First-principles data

Pb₃SnTe₄ [#221] was studied in r²SCAN+rVV10, where its total magnetic moment per atom equals 0.0 μB/atom.
Within r2SCAN, La₂CoNi₃Si₄ [#115] is found to have a total magnetic moment per atom of 0.2 μB/atom.
MnRuRhGe [F-43m] (-3% biaxial strain in the (001) plane) was studied in rMS-RPBEl, where its total magnetic moment per atom equals 1.0 μB/atom.
Y₂PtO₅ [#71] was studied in r2SCAN, where its total magnetic moment per atom equals 0.0 μB/atom.
NaPuF4 [P4/mmm] was studied in r2SCAN, where its total magnetic moment per atom equals 0.0 μB/atom.
Cu3GeO4 [I-42m] was studied in r²SCAN+rVV10, where its total magnetic moment per atom equals 0.1 μB/atom.
Within r2SCAN, CaSb₂RuO₆ [#146] is found to have a total magnetic moment per atom of 0.2 μB/atom.
Within PBEsol, D019 MoCo3 [P63/mmc] is found to have a total magnetic moment per atom of 0.2 μB/atom.
Mg₂IrO₄ [#10] was studied in SCAN+rVV10, where its total magnetic moment per atom equals 0.1 μB/atom.
Within HSE06, NiPt₃ [#166] (remark: doubtful) is found to have a total magnetic moment per atom of 0.6 μB/atom.
CeY₂Cu₂Al₇ [#166] was studied in r2SCAN, where its total magnetic moment per atom equals 0.0 μB/atom.
V₆CrFe [#12] was studied in r2SCAN, where its total magnetic moment per atom equals 0.0 μB/atom.
Within r2SCAN, MoFeIrGe [#216] (remark: not the ground state) is found to have a total magnetic moment per atom of 0.8 μB/atom.
Within LDA+SOC, Rb₂CuBr₃Cl [#38] (with the lattice vectors of Rb₂AgBr₃Cl) is found to have a total magnetic moment per atom of 0.1 μB/atom.
Within r²SCAN+rVV10, CoGa2Se3 [C2/m] is found to have a total magnetic moment per atom of 0.0 μB/atom.
AuSc15O16(SeO3)8 [P1] was studied in r2SCAN, where its total magnetic moment per atom equals 0.0 μB/atom.